Simulation summary

Within r2SCANh, ScGa$_{7}$N$_{8}$ [Cm, monoclinic] is found to have a cell volume V of 373.1 Å³ and a number of formula units Z of 2.
zinc silicon nitride (ZnSiN$_{2}$) [R$\bar{3}$m, rhombohedral] was studied in SevenNet-l3i5 (machine-learned potential), where its cell volume V (hexagonal axes, Z = 3) equals 106.5 Å³.
AgH2PO4 [Fdd2] was studied in r2SCAN, where its cell volume V (Z = 8) equals 663.1 Å³ and its volume per atom equals 10.36 Å³.
SrCaRu$_{2}$O$_{6}$ [Imm2, orthorhombic] was studied in PBEsol, where its cell volume V equals 232.1 Å³, its number of atoms in the cell equals 20 and its volume per atom equals 11.61 Å³.